Compound	Symmetry	Functional	Remark	Total magnetic moment per formula unit [μB]
AlFeMn14	#38	GGA-PBEsol	doubtful; another spin order may be lower	1.42
Ag2IBr	P3m1	r2SCAN+rVV10	-	0.00